First-principles data

At the r2SCAN meta-GGA level, Cd$_{2}$ZnSTe$_{2}$ (space group Cm) shows a calculated direct gap E$_{g}$,dir of 1.170 eV. At the PBEsol on HSE06 bands level, electron transport in α-Al$_{2}$O$_{3}$ (space group R$\bar{3}$c) shows a total density-of-states effective mass at 300 K of 0.39 m₀, an effective density of states (300 K) of 0.60 ×10¹⁹ per cm³, a S (model, 1e18 cm⁻³, 300 K) of -320 μV K⁻¹, a modeled (S²σ)_max at 300 K of 9.9 μW/(cm K²), a high-frequency dielectric constant of 3.00 and an ε$_{s}$ of 9.5. According to r2SCAN meta-GGA, Sr2Au3 (space group Immm) has a density of states at the Fermi level of 0.41 per eV per atom. According to r2SCAN+rVV10 and r2SCAN, ordered GeTe$_{0.875}$Se$_{0.125}$ (space group R3m) (remark: signs depend on the cell's orientation) has a piezoelectric stress constant (e$_{15}$) of -2.53 C/m², a piezoelectric stress constant (e$_{22}$) of 0.83 C/m², a piezoelectric stress constant (e$_{31}$) of 0.23 C/m² and a piezoelectric stress constant (e$_{33}$) of -1.79 C/m². At the r2SCAN meta-GGA level, LaScIr2Al (space group I-4m2) shows a mean imaginary dielectric constant ε₂ due to interband transitions at wavelengths of 800 to 2500 nm of 36. According to optB88-vdW, TiB2 (space group I41/amd) has a calculated band gap E$_{g}$ of 0.00 eV. As measured, TiB2 (P6/mmm) has a band gap of 0 eV (a metal, no gap). According to r2SCAN+rVV10, TlPrTe2 (space group R-3m) (at 300 K) has a κ$_{lat}$ (a axis) of 1.3 W/mK, a lattice thermal conductivity along the b axis of 1.3 W/mK and a lattice thermal conductivity κ$_{l}$ in the c direction of 1.1 W/mK. According to r2SCAN+rVV10, AgScSn$_{2}$Te$_{4}$ (space group P2/m) has a stiffness coefficient c$_{46}$ of 11.9 GPa. At the r2SCAN meta-GGA level, Nd$_{2}$Ru$_{3}$Ge$_{5}$ (space group Ibam) shows a number of 4p electrons per germanium atom in filled states of 2.6 and a normalized first moment of the occupied Ge 4p projected density of states about E$_{F}$ of -3.49 eV. According to PET-OMAD-S (machine-learned potential), MgSiO$_{3}$ (space group R32) has a lowest zone-centre optic mode frequency (negative when imaginary) of 220.1 cm^-1, an isotropic average of the lattice thermal conductivity tensor at 300 K of 16.15 W/mK, a basal-plane (⊥ c) lattice thermal conductivity at T = 300 K of 13.90 W/mK, a lattice contribution to the c-axis thermal conductivity at 300 K of 20.65 W/mK and a Tr(κ$_{L}$)/3 at 300 K with zero isotopic mass variance of 16.34 W/mK. When MgSiO3 (enstatite, Pbca) is measured, the thermal conductivity is 4.34 W/(m K) (293 K) and the thermal conductivity is 4.5 W/(m K) (298 K, average of literature measurements, mostly 20-35 C). At the r2SCAN+D3(BJ) level, Ga3Al2P3Sb2 (space group Imm2) (-2% biaxial strain in the (001) plane) shows a cell volume per atom of 22.6 Å³/atom. According to r2SCAN meta-GGA, Sr2LaF7 (space group P3m1) (remark: signs depend on the cell's orientation) has a nonlinear optical coefficient d$_{22}$ of 0.35 pm/V, a nonlinear optical coefficient d$_{31}$ of -0.11 pm/V and a nonlinear optical coefficient d$_{33}$ of -0.08 pm/V. At the DD-RSH-CAM level, an In dopant on a Cd site in wurtz-stannite AgCd$_{2}$GaS$_{4}$ (remark: further charges may be stable) shows a trap level E$_{t}$ − E$_{v}$ (+/0) of 2.79 eV and a trap depth E$_{c}$ − E$_{t}$ (+/0) of 0.03 eV. According to Boltzmann equation in r2SCAN, MgGeN2 (space group I-42d) (temperature: 300) has an orientation-averaged phonon thermal conductivity at 300 K from r²SCAN Boltzmann transport calculations of 67.33 W/mK, a lattice thermal conductivity along the least conductive direction at 300 K (r2SCAN) of 65.6 W/mK, a max-to-min anisotropy ratio of the phonon thermal conductivity at 300 K from r²SCAN BTE calculations of 1.08, a mean phonon Γ/ω at 300 K (r2SCAN BTE) of 0.37 % and an off-diagonal share of the lattice thermal conductivity at 300 K from r2SCAN Boltzmann transport of 0.56 %. According to r2SCAN+rVV10, C$_{9}$H$_{12}$N$_{2}$O$_{6}$ (space group P1) has an E$_{hull}$ of 202 meV per atom, a crystal binding energy relative to isolated atoms of 4.77 eV atom⁻¹ and a mass per unit volume of 1.71 g/cm^3. According to r2SCAN meta-GGA, EuMoO4F (space group P21/c) has a density of states effective mass for electrons of 15 m₀, a conduction band effective density of states N$_{c}$ at 300 K of 1.5e+21 cm⁻³, an energy difference from the first conduction band to the next with the same spin of 0.00 eV, an energy of the opposite-spin conduction band minimum above the CBM of 3.29 eV, a hole effective mass of 19 m₀ and an effective hole mass for density of states calculations of 11 m₀. According to r2SCAN+rVV10, CsGd$_{2}$Ag$_{3}$Te$_{5}$ (space group Cmcm) has a number of 5p electrons per cesium atom in filled states of 6.0, a centroid of the occupied Cs 5p PDOS (E$_{VBM}$ = 0) of -8.67 eV, a number of 4d electrons per silver atom in filled states of 9.9, a centroid of the occupied Ag 4d PDOS (E$_{VBM}$ = 0) of -4.27 eV, a number of 5d electrons per gadolinium atom in filled states of 1.9 and a number of 4f electrons per gadolinium atom in filled states of 7.1. According to r2SCAN+rVV10, BaPdS$_{2}$(010) with a Ti(10$\bar{1}$0) overlayer has a shortest film–substrate distance of 2.34 angstrom and an interface dipole of 0.82 eV. At the HSE06 hybrid DFT level, a Cu interstitial in As$_{2}$O$_{5}$ (space group P4$_{1}$2$_{1}$2) (remark: further charges may be stable) shows a trap level E$_{t}$ − E$_{v}$ (2+/+) of 1.57 eV and a trap depth E$_{c}$ − E$_{t}$ (2+/+) of 2.11 eV. At the r2SCAN meta-GGA level, Ba$_{3}$Sc$_{4}$O$_{9}$ (space group R$\bar{3}$m) shows a mass per unit volume of 5.30 g/cm^3, an energy above the convex hull of competing phases of -14 meV per atom and a crystal binding energy relative to isolated atoms of 6.51 eV atom⁻¹. At the DFT-LDA level, Nb$_{6}$SnAs (space group F4$_{1}$32) shows a K$_{0}$ of 195 GPa. At the r2SCAN+rVV10 level, KHgAuSe2 (space group P2/c) shows a nearest-neighbour Au–Se distance of 2.42 angstrom, a nearest-neighbour Hg–Se distance of 2.69 angstrom and a nearest-neighbour K–Se distance of 3.29 angstrom. According to r2SCAN meta-GGA, SnTa$_{3}$S$_{8}$ (space group P6$_{3}$mc) has an ε′(633 nm) of 5.1 and an imaginary part of the dielectric constant at a wavelength of 633 nm of 8.3. According to r2SCAN meta-GGA, CaMgZn$_{2}$O$_{4}$ (space group I$\bar{4}$2m) has an average Ca Bader charge of 1.54 e, an average Mg Bader charge of 1.73 e, an average Zn Bader charge of 1.23 e and an average O Bader charge of -1.43 e. According to r2SCAN meta-GGA, IrSi$_{4}$P$_{4}$ (space group P1) has an average Ir Bader charge of -0.92 e, an average Si Bader charge of 1.71 e and an average P Bader charge of -1.48 e. According to HSE06 hybrid DFT, K$_{2}$Fe$_{2}$Br$_{7}$ (space group P$\bar{1}$) has a calculated band gap E$_{g}$ of 2.04 eV. According to r2SCAN+U+rVV10, CoCl$_{2}$·2H$_{2}$O (space group C2/m) has an average volume of cobalt atoms by Bader partitioning of 9.9 Å³, an average volume of oxygen atoms by Bader partitioning of 16.6 Å³, an average volume of hydrogen atoms by Bader partitioning of 2.0 Å³ and an average volume of chlorine atoms by Bader partitioning of 27.6 Å³. At the r2SCAN+rVV10 level, AlGaAs$_{2}$(112) [zincblende (110)] with an ErAuSn(110) overlayer shows a work of separation of 1.48 J/m^2, a shortest film–substrate distance of 2.57 angstrom and an interface dipole of -0.48 eV. At the r2SCAN meta-GGA level, Ir$_{2}$In$_{2}$B (space group Immm) shows an unscreened Drude plasma frequency ħω_p of 5.70 eV, a minimum principal-axis bare plasma energy ħω_p,min of 4.23 eV, a lowest plasmon energy of 16.27 eV, a plasmonic quality factor −ε$_{1}$/ε$_{2}$ at 633 nm of 0.16, an absorptance averaged over the solar spectrum in the opaque limit of 43 % and a fraction of daylight transmitted by a 10-nm-thick film of 48 %. At the r2SCAN+rVV10 with HSE06 band edges level, a Sn dopant on a Sb site in Ba$_{5}$Sb$_{4}$ (space group Cmce) (at (0, 0.11, 0.61), Wyckoff 8f, defect E$_{form}$ minimized over allowed chemical potentials) (remark: further charges may be stable) shows a formation energy ΔE$_{f}$ with the Fermi level at the center of the bandgap of 0.11 eV. At the r2SCAN meta-GGA level, ordered Sc$_{2}$AgIn$_{0.5}$Ga$_{0.5}$ (space group R$\bar{3}$m) shows a calculated band gap E$_{g}$ of 0.00 eV. At the PET-MAD-S 1.6 (machine-learned potential) level, FeSi (space group Pm-3m) (+2% biaxial strain in the (111) plane, other dimensions held) shows an E$_{strain}$ of 13.10 meV per atom and a mean in-plane normal stress in the tension-positive convention of 9.850 GPa.